[r2SCAN] Gd3Te2F4 (I4/mmm) (remark: doubtful: the run may have ended in a false, metastable or unconverged electronic or spin state; another spin order may be lower): magnetic moment = 20.61 μB/formula unit
[r2SCAN+rVV10] Hf2ZrTa3Mn6 (Cmmm, No. 65) (remark: another spin order may be lower): magnetic moment = 1.64 μB per formula unit
[r2SCAN] K2SrBeI4Br2 (Cmc2_1, No. 36): net moment = 0.00 μB/formula unit
[r2SCAN] K2Sr2PuO6 (C2/m, No. 12): total magnetic moment = 2.00 μB/formula unit